Calculated properties

crystal  symmetry  method  result
tetragonal Fe<sub>2</sub>LiO<sub>4</sub>Sc  P4/mmm  PET-OMat-S (machine-learned potential)  unit cell volume (8 atoms) 90.75 Å³
monoclinic Ag<sub>3</sub>Co<sub>2</sub>F<sub>7</sub>  C2  r²SCAN+U  unit cell volume (Z = 2) 321.1 Å³
monoclinic Cl<sub>6</sub>InLu  C2/m  PET-MAD-S 1.6+D3(BJ) (machine-learned potential)  unit cell volume (32 atoms) 879.5 Å³; volume per atom 27.49 Å³
Cd3ZnSTeSe2  Amm2  PBEsol  unit cell volume 435.3 Å³; number of formula units Z 2
CsRbPb2Cl6  P4/mmm  PET-MAD-S 1.6 (machine-learned potential)  unit cell volume (10 atoms) 363.0 Å³
MgPd2Si2  Cmcm  r²SCAN  unit cell volume 326.3 Å³; number of atoms in the cell 20; volume per atom 16.32 Å³
trigonal Cd<sub>2</sub>HgTe<sub>6</sub>Zn<sub>3</sub>  P3m1  PBEsol  unit cell volume (12 atoms) 372.1 Å³
rhombohedral LiO<sub>3</sub>Te  R3  r²SCAN  unit cell volume (hexagonal axes) 343.8 Å³; number of atoms in the cell 30; volume per atom 11.46 Å³
monoclinic Ge<sub>3</sub>N<sub>8</sub>Sn<sub>3</sub>  Pm  PBE  unit cell volume 208.0 Å³; number of formula units Z 1
AuBi2  P-3m1  r²SCAN+D4  unit cell volume (3 atoms) 84.15 Å³; volume per atom 28.05 Å³
tetragonal CaCoMnP<sub>2</sub>  I-4m2  PBEsol  unit cell volume (10 atoms) 141.2 Å³
Hf2CrIn  P4/mmm  PET-OMat-S (machine-learned potential)  unit cell volume (4 atoms) 77.18 Å³
ZrCoNi  Cmcm  r²SCAN  unit cell volume (Z = 4) 167.7 Å³; volume per atom 13.97 Å³
ST12 C  -  SCAN+rVV10  unit cell volume 66.76 Å³; number of atoms in the cell 12
rhombohedral MnTi<sub>2</sub>V<sub>3</sub>  R-3m  HSE06  unit cell volume (hexagonal axes) 250.7 Å³; number of formula units Z 3
tetragonal NbPdTa  P4/nmm  PET-OMat-S (machine-learned potential)  unit cell volume 103.5 Å³; number of atoms in the cell 6; volume per atom 17.24 Å³